Compound, Symmetry, Method, Result
Sr3IrZn2, No. 62, r²SCAN, density of states at the Fermi level with spin-orbit coupling 0.62 per eV per atom
TaAl, Cmmm, r²SCAN, density of states at the Fermi level with spin-orbit coupling 0.31 per eV per atom; spin-orbit-corrected cohesive energy E_coh 5.83 eV atom⁻¹
MnPd5Pt2, No. 55, r²SCAN, density of states at the Fermi level with spin-orbit coupling 1.16 per eV per atom
SrAl2Sn2, I4/mmm, r²SCAN, density of states at the Fermi level with spin-orbit coupling 0.33 per eV per atom
Pt2Ag3Au, No. 164, r²SCAN, density of states at the Fermi level with spin-orbit coupling 0.36 per eV per atom
Ti6NiTe2, No. 189, r²SCAN, density of states at the Fermi level with spin-orbit coupling 0.69 per eV per atom
Hf2RuGa3, No. 194, r²SCAN, density of states at the Fermi level with spin-orbit coupling 0.61 per eV per atom
Pd8Pt2Ga, No. 12, r²SCAN, density of states at the Fermi level with spin-orbit coupling 1.17 per eV per atom
Sr2PdPt, P21/m, r²SCAN, density of states at the Fermi level with spin-orbit coupling 0.17 per eV per atom
Hf5Mn4Pd, No. 123, r²SCAN, density of states at the Fermi level with spin-orbit coupling 0.60 per eV per atom
Ca3Ce2UAs6, No. 12, r2SCAN+rVV10, density of states at the Fermi level with spin-orbit coupling 0.89 per eV per atom
V3PdPt12, No. 123, r²SCAN, density of states at the Fermi level with spin-orbit coupling 0.98 per eV per atom
A15 Nb3Te, -, r²SCAN, density of states at the Fermi level with spin-orbit coupling 0.51 per eV per atom
Ag6SbBr12, No. 148, r2SCAN+rVV10, density of states at the Fermi level with spin-orbit coupling 0.37 per eV per atom
Y4Mg5Sn6, Cmc21, r²SCAN, density of states at the Fermi level with spin-orbit coupling 0.10 per eV per atom
HfSiP, P4/nmm, r²SCAN, density of states at the Fermi level with spin-orbit coupling 0.29 per eV per atom; spin-orbit-corrected cohesive energy E_coh 5.50 eV atom⁻¹